Simulation summary

r2SCAN predicts that CuAl₃SiAs₄Te (P1, triclinic) has a mass density of 4.34 g/cm3, a formation energy ΔE_cp relative to the most competing phases of 38 meV atom⁻¹ and a cohesive energy E_c of 3.70 eV per atom. r2SCAN gives BaSrIn6 (P-6m2) a magnitude of e²qQ/h at the Sr site of 8.06 MHz and a maximum strontium nuclear quadrupole resonance (NQR) frequency of 1.34 MHz. r²SCAN+rVV10 predicts that Ag(HF2)2 (Fddd) has a cell volume per atom of 10.8 A^3/atom. r2SCAN predicts that Sr₂CuAgP₂ (P6̄m2, hexagonal) has a m_e* of 0.76 m_0. r2SCAN gives ScBe₃AlC₃ (R3m, rhombohedral) a formation energy from the elements of -0.40 eV per atom. r2SCAN predicts that YAgGa (Imm2, orthorhombic) has a width of the hyperbolic region of 0.00 eV and a mean imaginary part of the interband dielectric function from 800 to 2500 nm of 30. r2SCAN predicts that LaRhP₂ (R3̄m, rhombohedral) has a real permittivity ε′ at 633 nm of 6.4 and an Im(ε) at 633 nm of 19. HSE12s predicts that VPb₂Cl₆ (C2/m, monoclinic) has a largest on-site spin moment of 2.655 Bohr magnetons.